First-principles data

DFT-r2SCAN gives PdAuGa (P-62m) a free-carrier plasma frequency of 5.65 eV, an rms band velocity at the Fermi level of 10.3 ×10⁵ m/s, a resistivity–mean free path product (ρλ) of 16.2 ×10⁻¹⁶ Ω m², an ω<sub>p</sub>,min of 5.45 eV, a Drude plasma energy (maximum over directions) of 6.03 eV and a figure of merit ρλ along the optimal transport axis of 13.9 ×10⁻¹⁶ Ω m².